Calculated properties

We ran r2SCAN on ScPtGaAl [Cmc21] and found that its width of the hyperbolic frequency range is 0.00 eV and its average interband dielectric loss factor ε″ over the 800–2500 nm band is 28.
We ran r2SCAN on Hf2Ni2Cu [No. 71] and found that its width of the hyperbolic frequency range is 0.00 eV and its average interband dielectric loss factor ε″ over the 800–2500 nm band is 37.
We ran r2SCAN on Mg6Ga10Al [P-31m] and found that its width of the hyperbolic frequency range is 0.00 eV and its average interband dielectric loss factor ε″ over the 800–2500 nm band is 85.
We ran r2SCAN on Ca4Ni2RhC5 [No. 12] and found that its width of the hyperbolic frequency range is 0.19 eV and its average interband dielectric loss factor ε″ over the 800–2500 nm band is 9.0.
We ran r2SCAN on Ca5ScAg6 [Cmmm] and found that its width of the hyperbolic frequency range is 0.00 eV and its average interband dielectric loss factor ε″ over the 800–2500 nm band is 17.
We ran r2SCAN on YRh [No. 63] and found that its width of the hyperbolic frequency range is 0.00 eV and its average interband dielectric loss factor ε″ over the 800–2500 nm band is 42.
When BaCu3Ge2 [C2/m] is calculated with r2SCAN, the width of the hyperbolic frequency range is 0.00 eV and the average interband dielectric loss factor ε″ over the 800–2500 nm band is 24.
When Y5PTe4 [No. 139] is calculated with r2SCAN+rVV10, the width of the hyperbolic frequency range is 0.65 eV and the average interband dielectric loss factor ε″ over the 800–2500 nm band is 9.5.
We ran r2SCAN on ordered Sc3CSe1.5S0.5 [No. 12] and found that its width of the hyperbolic frequency range is 0.33 eV and its average interband dielectric loss factor ε″ over the 800–2500 nm band is 1.1.
When CuGa3 [No. 123] is calculated with r2SCAN, the width of the hyperbolic frequency range is 0.00 eV and the average interband dielectric loss factor ε″ over the 800–2500 nm band is 69.
We ran r2SCAN on Cu15Ga [No. 123] and found that its width of the hyperbolic frequency range is 0.00 eV and its average interband dielectric loss factor ε″ over the 800–2500 nm band is 17.
When Sc4Ni3Ir [Pmmm] is calculated with r2SCAN, the width of the hyperbolic frequency range is 0.00 eV and the average interband dielectric loss factor ε″ over the 800–2500 nm band is 23.
We ran r2SCAN+rVV10 on SnAsTe3 [R3m] and found that its width of the hyperbolic frequency range is 0.00 eV and its average interband dielectric loss factor ε″ over the 800–2500 nm band is 29.
When La4CS3 [No. 13] is calculated with r2SCAN, the width of the hyperbolic frequency range is 0.00 eV and the average interband dielectric loss factor ε″ over the 800–2500 nm band is 6.5.
We ran r2SCAN on La2PdAu3Ga4 [No. 115] and found that its width of the hyperbolic frequency range is 0.00 eV and its average interband dielectric loss factor ε″ over the 800–2500 nm band is 42.
We ran r2SCAN on Y2Zn5Ga3 [No. 72] and found that its width of the hyperbolic frequency range is 0.00 eV and its average interband dielectric loss factor ε″ over the 800–2500 nm band is 25.